First-principles data

Q: What does r²SCAN give for tetragonal NiIrZn in I4mm, No. 107?
A: The Ni-site μ_spin magnitude (incl. SOC) is 0.60 μB and the Ir-site μ_spin magnitude (incl. SOC) is 0.53 μB.

Q: What does r2SCAN+rVV10 give for tetragonal BaScSb in I4/mmm, No. 139?
A: The Sc-site μ_spin magnitude (incl. SOC) is 0.49 μB and the net spin moment with SOC is 0.88 μB per formula unit.

Q: What does r²SCAN give for monoclinic LiTl2US4 in P2/m, No. 10?
A: The U-site μ_spin magnitude (incl. SOC) is 1.08 μB.

Task: estimate the r²SCAN result for rhombohedral Na4Np3TcN8 in R-3m, No. 166.
Answer: Np-site μ_spin magnitude (incl. SOC) 1.69 μB and Tc-site μ_spin magnitude (incl. SOC) 1.58 μB